r2SCAN + SOC run on HoOCl (P4/nmm, no. 129), n-type carriers finished: highest power factor over relaxation time (with a coefficient of at least 100 microvolt per K, 300 K) = 7.3 ×10¹⁰ W/(m K² s)
HSE06 + SOC run on TiFeRhAl intermetallic (F4̄3m, no. 216), n-type carriers finished: highest power factor over relaxation time (300 K) = 44 ×10¹⁰ W/(m K² s), highest power factor over relaxation time (600 K) = 81 ×10¹⁰ W/(m K² s), highest power factor over relaxation time (900 K) = 110 ×10¹⁰ W/(m K² s)
HSE06 + SOC run on yttrium magnesium palladium oxide Y₂MgPdO₆ (P2₁/c, no. 14), hole carriers finished: highest power factor over relaxation time (300 K) = 12 ×10¹⁰ W/(m K² s), highest power factor over relaxation time (600 K) = 21 ×10¹⁰ W/(m K² s), highest power factor over relaxation time (900 K) = 23 ×10¹⁰ W/(m K² s)
r2SCAN + SOC run on Ga₂GeSe (I4̄2d, no. 122), hole carriers (remark: The undoped crystal's own electrons and holes change the coefficient by 10 μV/K or more up to 10¹⁸ per cm³ at 900 K, and the second set's often at heavier doping and lower temperature too. Those values hang on the gap, and on giving electrons and holes the same relaxation time. r2SCAN usually makes a gap too narrow. HSE06 gives these bands a gap of 1.14 eV) finished: highest power factor over relaxation time (with a coefficient of at least 100 microvolt per K, 300 K) = 15 ×10¹⁰ W/(m K² s)
HSE06 + SOC run on lead telluride PbTe₂ (Pa3̄, no. 205), hole carriers finished: highest power factor over relaxation time (300 K) = 2.1 ×10¹⁰ W/(m K² s), highest power factor over relaxation time (600 K) = 6.8 ×10¹⁰ W/(m K² s), highest power factor over relaxation time (900 K) = 13 ×10¹⁰ W/(m K² s)
HSE06 + SOC run on ScAgSn intermetallic (P6̄2m, no. 189), hole carriers finished: highest power factor over relaxation time (300 K) = 3.4 ×10¹⁰ W/(m K² s), highest power factor over relaxation time (600 K) = 8.2 ×10¹⁰ W/(m K² s), highest power factor over relaxation time (900 K) = 14 ×10¹⁰ W/(m K² s)
r2SCAN + SOC run on potassium molybdenum oxide K₂MoO₄ (C2/m, no. 12), hole carriers finished: highest power factor over relaxation time (300 K) = 5.5 ×10¹⁰ W/(m K² s), highest power factor over relaxation time (600 K) = 7.6 ×10¹⁰ W/(m K² s), highest power factor over relaxation time (900 K) = 8.8 ×10¹⁰ W/(m K² s)
r2SCAN + SOC run on AgBO₂ (Cc, no. 9), n-type carriers finished: highest power factor over relaxation time (300 K) = 4.1 ×10¹⁰ W/(m K² s), highest power factor over relaxation time (600 K) = 11 ×10¹⁰ W/(m K² s), highest power factor over relaxation time (900 K) = 20 ×10¹⁰ W/(m K² s)
r2SCAN + SOC run on GeP₂S₆ (R3, no. 146), hole carriers (remark: The undoped crystal's own electrons and holes change the coefficient by 10 μV/K or more up to 10¹⁸ per cm³ at 900 K, and the second set's often at heavier doping and lower temperature too. Those values hang on the gap, and on giving electrons and holes the same relaxation time. r2SCAN usually makes a gap too narrow. HSE06 gives these bands a gap of 1.79 eV) finished: highest power factor over relaxation time (300 K) = 32 ×10¹⁰ W/(m K² s), highest power factor over relaxation time (600 K) = 51 ×10¹⁰ W/(m K² s), highest power factor over relaxation time (900 K) = 56 ×10¹⁰ W/(m K² s)
HSE06 + SOC run on Mg₂Si₅N₈ (Cc, no. 9), n-type carriers finished: highest power factor over relaxation time (300 K) = 2.7 ×10¹⁰ W/(m K² s), highest power factor over relaxation time (600 K) = 7.3 ×10¹⁰ W/(m K² s), highest power factor over relaxation time (900 K) = 13 ×10¹⁰ W/(m K² s)
r2SCAN + SOC run on ThB6 (Pm-3m), electrons (remark: The undoped crystal's own electrons and holes change the coefficient by 10 μV/K or more up to 10²¹ per cm³ at 300 K, up to 10²¹ at 600 K and up to 10²¹ at 900 K, and the second set's often at heavier doping and lower temperature too. Those values hang on the overlap, and on giving electrons and holes the same relaxation time. r2SCAN can close a real gap) finished: highest power factor over relaxation time (300 K) = 0.070 ×10¹⁰ W/(m K² s), highest power factor over relaxation time (600 K) = 0.28 ×10¹⁰ W/(m K² s), highest power factor over relaxation time (900 K) = 0.63 ×10¹⁰ W/(m K² s)
HSE06 + SOC run on barium cadmium arsenide Ba₂CdAs₂ (Cmc2₁, no. 36), n-type carriers finished: highest power factor over relaxation time (300 K) = 1.6 ×10¹⁰ W/(m K² s), highest power factor over relaxation time (600 K) = 5.7 ×10¹⁰ W/(m K² s), highest power factor over relaxation time (900 K) = 12 ×10¹⁰ W/(m K² s)
HSE06 + SOC run on Be₄Te₃Se (P4̄m2, no. 115), n-type carriers finished: highest power factor over relaxation time (300 K) = 6.5 ×10¹⁰ W/(m K² s), highest power factor over relaxation time (600 K) = 21 ×10¹⁰ W/(m K² s), highest power factor over relaxation time (900 K) = 42 ×10¹⁰ W/(m K² s)
HSE06 + SOC run on Sn₃SeS₃ (P2₁/m, no. 11), n-type carriers finished: highest power factor over relaxation time (300 K) = 14 ×10¹⁰ W/(m K² s), highest power factor over relaxation time (600 K) = 32 ×10¹⁰ W/(m K² s), highest power factor over relaxation time (900 K) = 44 ×10¹⁰ W/(m K² s)
HSE06 + SOC run on K2CdP2O7 (C2/c), holes finished: highest power factor over relaxation time (300 K) = 5.7 ×10¹⁰ W/(m K² s), highest power factor over relaxation time (600 K) = 12 ×10¹⁰ W/(m K² s), highest power factor over relaxation time (900 K) = 14 ×10¹⁰ W/(m K² s)
r2SCAN + SOC run on strontium tin oxide SrSnO₃ (R3̄c, no. 167), n-type carriers finished: highest power factor over relaxation time (300 K) = 2.5 ×10¹⁰ W/(m K² s), highest power factor over relaxation time (600 K) = 6.8 ×10¹⁰ W/(m K² s), highest power factor over relaxation time (900 K) = 12 ×10¹⁰ W/(m K² s)